Crystal; Space group; System; Method; Formation energy with the Fermi level at midgap [eV]
FeAl3; P42/mnm; Fe vacancy, in the growth that favours it most; r²SCAN with HSE06 band edges; 1.95